According to TPSS, hexagonal YNiSb (P6₃/mmc) has a cell volume V of 124.7 Å³ and a number of atoms in the cell of 6.
At the r2SCAN+rVV10 level, triclinic RbNaPb₂Se₃ (P1̄) shows a cell volume V (Z = 2) of 443.7 Å³.
According to MACE-MPA-0 (machine-learned potential), orthorhombic ordered TiSi₀.₅Ge₁.₅ (C222) has a cell volume V (24 atoms) of 373.1 Å³ and a volume per atom of 15.55 Å³.
According to DFT-PBEsol, trigonal In₄NAs₂P (P3m1) has a cell volume V of 192.5 Å³, a number of formula units Z of 1 and a volume per atom of 24.06 Å³.